Simulation summary

Nb2Se9 (P-1, No. 2) | r2SCAN+rVV10 | elastic stiffness C44: 17.6 GPa | elastic stiffness C55: 13.2 GPa | elastic stiffness C66: 13.9 GPa | elastic stiffness C14: 4.2 GPa | elastic stiffness C15: 9.8 GPa | elastic stiffness C16: 7.6 GPa
Ti3TeSe6 (P-3m1) | r2SCAN+rVV10 (remark: elastically unstable) | elastic stiffness C11: 103 GPa | elastic stiffness C12: 31.6 GPa | elastic stiffness C13: 9.9 GPa | elastic stiffness C33: 34.0 GPa | elastic stiffness C44: -1.2 GPa | elastic stiffness C14: 1.8 GPa
Cu2ZrTeSe2 (C2/m) | r²SCAN | elastic stiffness C46: 1.3 GPa
Y6GeS5 (C2/m) | r²SCAN | elastic stiffness C44: 76.6 GPa | elastic stiffness C55: 76.6 GPa | elastic stiffness C66: 57.1 GPa | elastic stiffness C15: -26.9 GPa | elastic stiffness C25: 26.3 GPa | elastic stiffness C35: 0.2 GPa
Sr12Fe8O27 (P-1, No. 2) | r2SCAN+U | elastic stiffness C24: -0.1 GPa | elastic stiffness C25: 0.2 GPa | elastic stiffness C26: -0.1 GPa | elastic stiffness C34: 0.2 GPa | elastic stiffness C35: -0.1 GPa | elastic stiffness C36: 0.3 GPa
ScZr2Ir3 (P4/mmm, No. 123) | r²SCAN | elastic stiffness C11: 239 GPa | elastic stiffness C12: 206 GPa | elastic stiffness C13: 126 GPa | elastic stiffness C33: 313 GPa | elastic stiffness C44: 61.5 GPa | elastic stiffness C66: 69.6 GPa
MgAl3Ge3 (R-3, No. 148) | r²SCAN | elastic stiffness C15: -6.1 GPa
ordered Ba0.5Sr0.5Sb2 (Pm, No. 6) | r2SCAN+rVV10 | elastic stiffness C46: 3.3 GPa
Na2ZnGeS4 (I-4) | r²SCAN | elastic stiffness C16: -1.8 GPa
Mg8Au2Ga (C2/m, No. 12) | r²SCAN | elastic stiffness C11: 80.4 GPa | elastic stiffness C12: 30.8 GPa | elastic stiffness C13: 32.8 GPa | elastic stiffness C22: 113 GPa | elastic stiffness C23: 48.4 GPa | elastic stiffness C33: 90.0 GPa
MnCoRuGa (F-43m) | r²SCAN | elastic stiffness C11: 263 GPa | elastic stiffness C12: 145 GPa | elastic stiffness C44: 141 GPa
ZrFeSi (Pnma, No. 62) | r²SCAN | elastic stiffness C11: 271 GPa | elastic stiffness C12: 127 GPa | elastic stiffness C13: 71.8 GPa | elastic stiffness C22: 227 GPa | elastic stiffness C23: 100 GPa | elastic stiffness C33: 272 GPa